DFT results

compound & space group & theory & remark & unit cell volume (Z = 1) [Å³] \\
\hline
L12 CrPd3 & Pm-3m & HSE03 & doubtful & 59.94 \\